DFT results

According to r2SCAN, yttrium iron arsenide (YFe2As2) [I4/mmm] has an E_hull of 154 meV per atom, an atomisation energy per atom of 4.46 eV per atom, an electronic DOS g(EF) of 0.30 per eV per atom, a Sommerfeld parameter γ from the bare DOS at EF of 3.55 mJ/(mol K²) and a mass density of 6.63 g/cm3.
According to PBEsol+DMFT, manganese aluminium boride MAB phase (Mn2AlB2) [Cmmm] ((100) in-plane biaxial strain of +2.4%) has a Sommerfeld coefficient of 25.165 mJ/(mol K²).